Calculated properties

Compound	Symmetry	System	Method	Remark	Result
rubidium potassium copper phosphide RbK₂Cu₃P₂	R-3m	-	HSEsol	-	volume 23.3 A^3/atom
Ba2TiTeO6	Fm-3m	-	hybrid DFT (HSE06)	-	ΔE_f -2.42 eV/atom
GdCoIr2B2	Cmmm	-	DFT (r2SCAN)	the magnetic order is undecided	largest atomic magnetic moment 7.11 Bohr magnetons; J_s 0.00 T; magnitude of the spin polarization at the Fermi level 0.0 %
gold thallium antimonide Au₂TlSb	P-6m2	-	DFT-PBEsol	-	logarithmically averaged phonon energy ħω_log 6.0 meV; clean-limit London penetration depth 38 nm; coherence length ξ of the defect-free superconductor 1269 nm; twice the first moment of the Eliashberg function α²F(ω) 37 meV²
radium indium antimonide RaIn₂Sb₂	P-6m2	-	r2SCAN+rVV10	-	total magnetic moment per atom 0.00 μB/atom
cadmium manganese telluride Cd₃MnTe₄	Pmm2	-	r2SCAN+rVV10	-	largest atomic magnetic moment 4.36 Bohr magnetons; J_s 0.00 T; energy gain of the FM state over the most stable alternative spin configuration -29 meV per magnetic atom
LiSc(SO₄)₂	P-4	-	r2SCAN+rVV10	-	volume 16.2 A^3/atom
VOCl	Pmmn	2D form, 1L	r2SCAN+D3(BJ)	-	cleaving energy 0.25 J/m^2